At the GGA-PBEsol level, CrWCl2F4 [C2/m] shows a mean interatomic distance between fluorine and its 2 nearest neighbouring atoms of 1.967 Å and a mean interatomic distance between chlorine and its 2 nearest neighbouring atoms of 2.439 Å.